Formula, Symmetry, System, Functional, Result
(10-1) triclinic Cu4Ga3AlSe8 surface, "P1, triclinic", "terminated by Cu2Ga2Se4 over Cu2GaAlSe4 and, on the other side, terminated by Cu2GaAlSe4 over Cu2Ga2Se4", r2SCAN meta-GGA, "mean specific surface energy 0.44 J/m²; average of the principal surface stresses (mean of both faces, tension positive) 0.6 N/m"
Fe3Ni, I4/mmm, -, r2SCAN meta-GGA, E_form 0.01 eV atom⁻¹
tetragonal Lu2CoGa8, "P4/mmm, tetragonal", -, r2SCAN meta-GGA, "spectral width of the hyperbolic regime 0.00 eV; mean ε2 over 800–2500 nm (interband only, no Drude term) 38"
monoclinic Rb3SmY2S6, "C2/m, monoclinic", -, r²SCAN+rVV10, 4p orbital population per Rb atom (occupied states) 6.0; VBM-referenced center of mass of the occupied Rb 4p partial DOS -10.07 eV; 5d orbital population per Sm atom (occupied states) 1.8; 4d orbital population per Y atom (occupied states) 1.7; 3p orbital population per S atom (occupied states) 4.9; VBM-referenced center of mass of the occupied S 3p partial DOS -1.36 eV